Computed values

According to PBEsol, Hf2Mg2C [R-3m] has a unit cell volume (hexagonal axes, Z = 3) of 291.3 Å³ and a volume per atom of 19.42 Å³.
According to r²SCAN+U+rVV10, LiCrF6 [Pna21] has a unit cell volume (Z = 4) of 373.8 Å³.
According to rVV10, Li2IrI5Br [Cm] has a unit cell volume of 549.9 Å³ and a number of formula units Z of 2.
At the r²SCAN+U level, Mg14NiMnO16 [Pmmm] shows a unit cell volume of 300.8 Å³, a number of formula units Z of 1 and a volume per atom of 9.400 Å³.
At the PBE level, tetragonal TaNbC2 [P4/mmm] shows a unit cell volume of 44.97 Å³ and a number of formula units Z of 1.
According to r2SCAN, hexagonal YCo3GeB [P6/mmm] has a unit cell volume of 149.2 Å³ and a number of formula units Z of 2.
At the PBE level, body-centered cubic Ta shows a unit cell volume of 36.55 Å³, a number of atoms in the cell of 2 and a volume per atom of 18.28 Å³.
At the SevenNet-l3i5 (machine-learned potential) level, tetragonal Ca4Cu4SbAs3 [I4mm] shows a unit cell volume (24 atoms) of 493.8 Å³.
At the PBEsol level, tetragonal LiOsAl2 [P4/mmm] shows a unit cell volume (Z = 1) of 55.60 Å³.
At the PBE level, trigonal InAl2N3 [P3m1] shows a unit cell volume (Z = 1) of 74.22 Å³.
According to r2SCAN, monoclinic Sc8C2N2Se3S [C2/m] has a unit cell volume (32 atoms) of 500.7 Å³ and a volume per atom of 15.65 Å³.
At the Tersoff (force field) level, wurtzite GaN [P63mc] shows a unit cell volume of 45.52 Å³ and a number of formula units Z of 2.
At the r2SCAN level, orthorhombic BaSrCu3CmO7 [Pmm2] shows a unit cell volume (13 atoms) of 170.7 Å³.
At the r2SCAN level, Ga7PSb6 [I-4m2] shows a unit cell volume of 769.8 Å³, a number of atoms in the cell of 28 and a volume per atom of 27.49 Å³.
According to PET-OMat-S (machine-learned potential), wurtzite LiBr [P63mc] has a unit cell volume (4 atoms) of 102.3 Å³.
According to r²SCAN+rVV10, monoclinic TaMoS4 [Cm] has a unit cell volume (12 atoms) of 224.6 Å³ and a volume per atom of 18.72 Å³.
At the r2SCAN level, NbZrCN [P4/mmm] shows a unit cell volume (4 atoms) of 46.79 Å³ and a volume per atom of 11.70 Å³.
At the PBEsol level, CsPbBiBr6 [P312] shows a unit cell volume of 390.4 Å³, a number of atoms in the cell of 9 and a volume per atom of 43.38 Å³.
At the HSE06 level, trigonal SrRuFeO6 [P-31c] shows a unit cell volume (18 atoms) of 234.4 Å³ and a volume per atom of 13.02 Å³.
At the SevenNet-0+D3(BJ) (machine-learned potential) level, rhombohedral RbKSn2O3 [R-3m] shows a unit cell volume (hexagonal axes) of 456.0 Å³ and a number of atoms in the cell of 21.
At the r2SCAN level, orthorhombic Pd2SiGe [Pmc21] shows a unit cell volume (8 atoms) of 123.7 Å³.
At the r2SCAN level, orthorhombic Ga5As3Te3 [Pmm2] shows a unit cell volume of 292.3 Å³ and a number of formula units Z of 1.
At the r²SCAN+rVV10 level, AgBiTe2 [P3m1] shows a unit cell volume of 506.6 Å³ and a number of atoms in the cell of 16.
According to r2SCAN, hexagonal CaNi6P4 [P-6m2] has a unit cell volume (11 atoms) of 133.7 Å³ and a volume per atom of 12.15 Å³.
According to PBEsol, rhombohedral CuInSn [R-3m] has a unit cell volume (hexagonal axes, Z = 6) of 384.9 Å³ and a volume per atom of 21.38 Å³.
At the r2SCAN level, triclinic InCr5S8 [P1] shows a unit cell volume (Z = 1) of 257.5 Å³.
At the r2SCAN level, trigonal Li3AuTl2 [P3m1] shows a unit cell volume of 115.1 Å³ and a number of atoms in the cell of 6.
According to PBEsol, Mo6CuPt [Pm-3] has a unit cell volume of 118.1 Å³, a number of formula units Z of 1 and a volume per atom of 14.76 Å³.
According to SCAN+rVV10, monoclinic InBr3 [C2/m] has a unit cell volume of 501.0 Å³ and a number of formula units Z of 4.
At the r2SCAN level, tetragonal NaZnSb [P4/nmm] shows a unit cell volume (Z = 2) of 145.1 Å³.
At the r2SCAN level, cubic PtNi3Al4 [Im-3m] shows a unit cell volume (Z = 2) of 200.3 Å³.
According to r²SCAN+D4, tetragonal Li2TlPO4 [I-42m] has a unit cell volume (Z = 2) of 197.5 Å³.